Compound & Theory & Remark & Mean bond length [Å] & Formation energy [eV/atom] \\
\hline
amorphous Si60B20Ca20 oxide & r2SCAN+rVV10 & a learned potential made the glass & 1.799 & -2.960 \\